Calculated properties

| Compound | Space group | Case | Functional | Remark | Result |
|---|---|---|---|---|---|
| CaS<sub>3</sub>O<sub>9</sub> | No. 5 | - | derived from DFT (r²SCAN) | - | band gap of the r2SCAN run from which G0W0 starts 2.71 eV |
| Cs<sub>2</sub>RbRhCl<sub>6</sub> | No. 225 | - | revTPSS | doubtful: it includes the strain energy of another functional's geometry | energy of formation -1.50 eV per atom |
| BaSc<sub>2</sub>Si<sub>3</sub>O<sub>10</sub> | No. 11 | Al replacing Si, Wyckoff 2e, x = 0.43, y = 0.25, z = 0.01 | HSE06 | further charges may be stable | transition level above valence band (0/-1) 0.64 eV; transition level below conduction band (0/-1) 6.20 eV |
| CsKMg<sub>2</sub>SbAs | No. 44 | - | r²SCAN | - | mean electron mass 0.18 electron masses |
| Ni<sub>3</sub>Si/Si(100) Schottky contact, with segregated Pt | - | - | r²SCAN with HSE06 band edges | this method failed its lab check | electron barrier 0.75 eV; hole barrier 0.37 eV |
| Ag<sub>2</sub>HgSnS<sub>4</sub> | No. 121 | - | r²SCAN + SOC | The undoped crystal's own electrons and holes change the coefficient by 10 μV/K or more up to 10¹⁹ per cm³ at 600 K and up to 10²⁰ at 900 K, and the second set's often at heavier doping and lower temperature too. Those values, of which some even have their sign reversed, hang on the gap, and on giving electrons and holes the same relaxation time. r2SCAN usually makes a gap too narrow. HSE06 gives these bands a gap of 0.96 eV | undoped conductivity over relaxation time (a, 300 K) 0.0060 ×10¹⁸ per Ω m s; undoped conductivity over relaxation time (a, 600 K) 0.26 ×10¹⁸ per Ω m s; undoped conductivity over relaxation time (a, 900 K) 1.1 ×10¹⁸ per Ω m s; undoped conductivity over relaxation time (c, 300 K) 0.0046 ×10¹⁸ per Ω m s; undoped conductivity over relaxation time (c, 600 K) 0.21 ×10¹⁸ per Ω m s; undoped conductivity over relaxation time (c, 900 K) 0.94 ×10¹⁸ per Ω m s |
| Ca<sub>2</sub>ZnF<sub>6</sub> | No. 14 | p-type conduction | HSE06 + SOC | The holes are so heavy that they may hop rather than move in bands, which the calculation assumes | Seebeck coefficient at 900 K (doping 1e+18 per cm³) 885 μV/K; Seebeck coefficient at 900 K (doping 1e+19 per cm³) 686 μV/K; Seebeck coefficient at 900 K (doping 1e+20 per cm³) 488 μV/K; Seebeck coefficient at 900 K (doping 1e+21 per cm³) 290 μV/K |
| CaPtSn2 | Cmcm | - | r²SCAN | - | mean interband ε2 from 800 to 2500 nm 22 |
| Ti<sub>3</sub>Co<sub>3</sub>GaGe<sub>2</sub> | No. 189 | - | r²SCAN | - | shear modulus 87 GPa; Young's modulus 220 GPa |
| La<sub>4</sub>Ag<sub>5</sub>Sb<sub>7</sub> | No. 121 | - | r²SCAN+rVV10 | - | colour CIELAB (L*) 72; colour CIELAB (a*) 2; colour CIELAB (b*) -5; colour CIELAB (C*) 5 |
| Au<sub>2</sub>Te<sub>3</sub>Se | No. 2 | - | r²SCAN+rVV10 | - | field gradient Vzz (Se) 22.7 ×10²¹ V/m²; field gradient's asymmetry (Se) 0.51 |
| cubic Pt(100) on an orthorhombic GeSe(100) substrate | - | - | r²SCAN+rVV10 with HSE06 band edges | this method failed a lab check: a barrier's change between two metals on one substrate | electron barrier 0.645 eV; hole barrier 0.687 eV |